La4Mg3Co2 (P2/m) by DFT-r2SCAN → formation enthalpy -0.05 eV atom⁻¹
Sc2Se3 (C2/m) by DFT-r2SCAN → density-of-states mass of conduction electrons 0.86 m_0, effective density of states for electrons at room temperature 2e+19 per cm³, energy offset of the second conduction band from the first 0.53 eV, valence-band hole effective mass 0.57 m_0, valence-band density-of-states effective mass 0.86 m_0, VB effective density of states at room temperature 2e+19 per cm³
Ti3MoGa2C2 (P3m1) by DFT-r2SCAN → Ti 3d partial density of states at the Fermi level per eV per Ti atom 0.41, Mo 4d partial density of states at the Fermi level per eV per Mo atom 0.36, Ga 4s partial density of states at the Fermi level per eV per Ga atom 0.008, Ga 4p partial density of states at the Fermi level per eV per Ga atom 0.12, C 2p partial density of states at the Fermi level per eV per C atom 0.026
AgCrTiSe4 (Ima2) by DFT-r2SCAN → distance to the convex hull 12 meV atom⁻¹, E_coh 3.90 eV atom⁻¹, ρ 5.55 g/cm^3
a-O71.43Ta28.57, point defect Hf_Ta by DFT-HSE06 (remark: this method failed its lab check; a learned potential made the glass; the carrier often lies away from the defect) → standard deviation of the (-1/-2) charge transition level above the VBM across sites 0.16 eV
MgGaBO4 (Cmcm) by DFT-r2SCAN → V/N 9.0 A^3/atom
CsCdAuS2 (Cmme) by r2SCAN + spin-orbit coupling → magnitude of the valence-band spin splitting 0.00 meV, valence-band spin-splitting coefficient α 0.00 eV Å, conduction-band spin splitting Δ_c 0.00 meV, spin-splitting coefficient α_CB 0.00 eV Å
ordered Hf1.5Zr0.5Sn (P-4m2), (001) in-plane biaxial strain of -1.5% by DFT-HSE06 → V/N 22.1 A^3/atom
LaB6 (Pm-3m) by revPBE → calculated energy band gap 0.00 eV
lanthanum orthoantimonate (Cmmm) by mBJ → calculated smallest valence-to-conduction band gap at the same k-point 2.931 eV
Hf3C2As (P63/mmc) by DFT-r2SCAN → electronic DOS at the Fermi energy 0.29 per eV per atom
Ca2ZrO4 (Pbam), point defect Li_Ca by r2SCAN with HSE06 band edges (remark: further charges may be stable) → ε(0/−1) − E_v 0.93 eV, E_c − ε(0/−1) 4.54 eV
PaMnH6 (R-3m) by DFT-r2SCAN → distance to the convex hull 0.0 meV atom⁻¹, E_coh 3.22 eV atom⁻¹, ρ 8.65 g/cm^3, formation energy E_f calculated with spin–orbit coupling (SOC) -0.269 eV atom⁻¹
RbNa7Co2O6 (C2/m) by r2SCAN+U → single-axis rms displacement u_rms (Rb, 0 K) 0.060 Å, single-axis rms displacement u_rms (Na, 0 K) 0.066 Å, single-axis rms displacement u_rms (Co, 0 K) 0.046 Å, single-axis rms displacement u_rms (O, 0 K) 0.065 Å
HfSnS2Te2 (P2/m), sheet, 1 layer by r2SCAN+D3(BJ) → mean nearest-neighbor separation 2.661 Å, thickness t measured between outermost atomic centres 3.769 Å, unit-cell parameter a 3.762 Å, b 6.722 Å
In2SbTe4 (R-3m) by PBEsol with the coupling to phonons → γ 6.41 mJ/(mol K²)
Y5In3S (P63/mcm) by DFT-r2SCAN → electronic DOS at the Fermi energy 0.65 per eV per atom
BaBiO2I (Cmcm), (110) surface, ending in Ba over I, from the bulk band edges by DFT-HSE06 → CBM depth below vacuum 1.00 eV
AgAu7CuSn2 (Cm), [100] axis strained uniaxially by -2.25% by HSEsol → calculated energy band gap 0.00 eV
Tb3Au3Sb4 (I-43d) by DFT-r2SCAN → mean atoms-in-molecules (AIM) charge on Tb 1.70 e, mean atoms-in-molecules (AIM) charge on Au -1.15 e, mean atoms-in-molecules (AIM) charge on Sb -0.41 e
BaSm2O4 (Pnma) by DFT-r2SCAN → V_zz at the Ba nucleus -7.30 ×10²¹ V/m², asymmetry parameter of the electric field gradient at Ba 0.18, magnitude of C_Q(Ba) 41.7 MHz, highest-frequency Ba NQR line 20.9 MHz
MnAuPaO6 (P4_2nm) by r2SCAN+U → nearest-neighbour Mn–O distance 1.82 Å, nearest-neighbour Au–O distance 2.02 Å, nearest-neighbour Pa–O distance 2.10 Å
Si2Se (Imma) by DFT-r2SCAN → net spin moment 0.00 μ_B/atom
Ba3Fe2PbO9 (P-3m1) by r2SCAN-L (remark: not the ground state) → net spin moment 0.50 μ_B/atom
HoMgRuH6 (F-43m) by DFT-r2SCAN → V/N 8.8 A^3/atom
La3Y4In4 (Immm) by DFT-r2SCAN → net spin moment 0.22 μ_B/atom
BaCaZr2O6 (Imm2) by DFT-HSE06 → calculated energy band gap 5.25 eV
BaSe2S (P-421m) by DFT-HSE06 → V/N 28.0 A^3/atom
La4Rh3Pt (Pmm2) by DFT-r2SCAN → C11 126 GPa, C12 77.2 GPa, C13 60.4 GPa, C22 108 GPa, C23 75.0 GPa, C33 96.2 GPa
Zn5CdTe6 (P31m) by DFT-r2SCAN → lowest Γ-point phonon frequency excluding acoustic modes (imaginary reported as negative) 39.31 1/cm, average ε_∞ 7.622, direction-averaged n(0) 2.761
Fe6CoIrPt (P-3m1), double counting: fixed, bands: r2scan, kelvin: 600 by r2SCAN+DMFT at 600 K with a fixed double counting, paramagnetic → DMFT bandgap E_g in the PM phase 0.0 eV, max. long-lived local moment m_z (DMFT, PM phase) 2.47 μB, maximum instantaneous local moment along a single axis (DMFT) 2.73 μB
Pb4MnSb3O13 (Cm) by r2SCAN+U shifted to the HSE06 gap → RI at 589 nm (27° from the c axis) 2.31, refractive index for 589 nm light polarised at an angle of 12° to the a-axis 2.36, refractive index for 589 nm light polarised at an angle of 14° to the b-axis 2.36